First-principles data

Crystal	Space group	Functional	Remark	Result
La3Rh2In3	P-62m	r²SCAN	-	unit-cell volume (8 atoms) 205.4 Å³; volume per atom 25.67 Å³
Ag2HgSnS4	I-42m	r²SCAN	-	conventional cell volume 395.5 Å³; number of atoms in the cell 16
ScCoB	Pnma	r²SCAN	-	unit cell volume 143.3 Å³; number of formula units Z 4; volume per atom 11.94 Å³
wurtzite magnesia	P6_3mc	revPBE	-	unit cell volume 49.97 Å³; number of formula units Z 2
ScAlN2	Fd-3m	GGA-PBEsol	-	unit-cell volume 623.2 Å³; number of formula units Z 16; volume per atom 9.738 Å³
Cd4SeS3	P-43m	GGA-PBEsol	-	volume of the conventional unit cell 205.1 Å³; number of formula units Z 1
Ba24CoMo7O48	P-1	r²SCAN	-	conventional cell volume (Z = 1) 1285 Å³
NaMgIrH6	P-43m	r²SCAN	-	cell volume (36 atoms) 325.1 Å³
RuAlCl6	R-3m	optPBE-vdW	not the ground state	unit cell volume (hexagonal axes) 723.4 Å³; number of formula units Z 3; volume per atom 30.14 Å³
AgAl4	R-3m	r²SCAN	-	cell volume (hexagonal axes) 242.7 Å³; number of formula units Z 3
CaTiIr2	P4/mmm	MACE-MPA-0 (machine-learned potential)	-	conventional cell volume (Z = 1) 70.42 Å³
Na2CdSnTe4	I-4	r²SCAN	-	unit cell volume 614.0 Å³; number of formula units Z 2; volume per atom 38.37 Å³
SrCa2LaPt	P4/mmm	r²SCAN	-	volume of the unit cell 191.6 Å³; number of formula units Z 1
Ba3SrZn2W2O12	R3m	r²SCAN	-	cell volume V (hexagonal axes, 60 atoms) 792.0 Å³
LiRhPtBi	F-43m	PET-OMAD-S (machine-learned potential)	-	unit cell volume (16 atoms) 257.4 Å³
MnNi6Zn	P4/mmm	r²SCAN	-	unit cell volume (8 atoms) 88.73 Å³; volume per atom 11.09 Å³
CuGeAsSe	Pmn2_1	HSE	-	cell volume (Z = 2) 175.5 Å³
BiAl2S4	P4/nnc	r²SCAN	-	unit cell volume (Z = 4) 693.8 Å³
Cu2ScGaO4	P-3m1	GGA-PBEsol	-	unit-cell volume 93.81 Å³; number of formula units Z 1
Lu2MgGeO6	P2_1/c	HSE	-	conventional cell volume (Z = 2) 213.0 Å³
SrLaZnNbO6	P1	HSE	doubtful	cell volume 127.6 Å³; number of atoms in the cell 10
C14H11AgN6O3	P-1	r²SCAN+rVV10	-	unit cell volume 678.3 Å³; number of formula units Z 2
Ag3Cu3In2	Pm	PET-OMAD-S (machine-learned potential)	-	unit-cell volume (8 atoms) 125.6 Å³; volume per atom 15.70 Å³
Pt2Te3	R-3m	r²SCAN+D4	-	cell volume (hexagonal axes) 723.6 Å³; number of atoms in the cell 30
HfGeAs2Te6	Cm	r²SCAN+rVV10	-	volume of the conventional unit cell (20 atoms) 602.6 Å³
In5SbAs4	I-4m2	GGA-PBEsol	-	cell volume V (20 atoms) 588.4 Å³
TlFe3S3	P-3	r²SCAN+rVV10	-	unit cell volume 268.9 Å³; number of formula units Z 2; volume per atom 19.21 Å³
CsRbWF6	P-31c	r²SCAN+U	-	unit cell volume (18 atoms) 414.5 Å³; volume per atom 23.03 Å³
Rb2BaCd2Se2S2	Cm	r²SCAN	-	volume of the conventional unit cell (18 atoms) 588.6 Å³
LaZr15O32	P1	PBE0	-	unit cell volume (Z = 1) 577.4 Å³
SrCaAg2Bi2	P2_1/m	r²SCAN+rVV10	-	unit cell volume (12 atoms) 333.8 Å³
WMoO6	Amm2	revPBE	-	unit-cell volume 236.9 Å³; number of atoms in the cell 16; volume per atom 14.81 Å³